1. Si (silicon) (space group No. 12), under biaxial strain of +1.2% in the (010) plane: DFT (PBEsol) lowest optical phonon at the zone centre (negative if imaginary) 75.50 cm⁻¹
2. Al2S2Se (space group No. 71): rev-vdW-DF2 lowest optical phonon at the zone centre (negative if imaginary) 36.88 cm⁻¹
3. Zr4CN (space group Cmmm), -2% biaxial strain in the (010) plane: r2SCAN meta-GGA lowest optical phonon at the zone centre (negative if imaginary) 57.59 cm⁻¹
4. HfZrV10 (space group No. 12), under biaxial strain of -0.8% in the (001) plane: MACE-MPA-0 (machine-learned potential) lowest optical phonon at the zone centre (negative if imaginary) 77.76 cm⁻¹
5. AuGeAs (space group No. 156): DFT (PBEsol) lowest optical phonon at the zone centre (negative if imaginary) 106.0 cm⁻¹
6. K3Cl2Br (space group No. 164): r2SCAN meta-GGA lowest optical phonon at the zone centre (negative if imaginary) 67.16 cm⁻¹
7. Pt7Pd (space group No. 225): GFN1-xTB (tight binding) lowest optical phonon at the zone centre (negative if imaginary) 81.07 cm⁻¹
8. VRh3Ga2 (space group No. 123): HSE06 hybrid DFT lowest optical phonon at the zone centre (negative if imaginary) 86.53 cm⁻¹
9. YMn2Ga2C (space group No. 123), uniaxial strain ε = -1% along [100]: DFT (PBEsol) lowest optical phonon at the zone centre (negative if imaginary) 138.4 cm⁻¹
10. VFe2 (space group I4/mmm): MACE-MPA-0 (machine-learned potential) lowest optical phonon at the zone centre (negative if imaginary) 156.8 cm⁻¹
11. Pb2SnZnSe4 (space group No. 6): MACE-MPA-0 (machine-learned potential) lowest optical phonon at the zone centre (negative if imaginary) 17.57 cm⁻¹
12. Zr4CoPd (space group No. 123), lattice fixed to that of Ti4CoPd: MACE-MPA-0 (machine-learned potential) lowest optical phonon at the zone centre (negative if imaginary) 101.9 cm⁻¹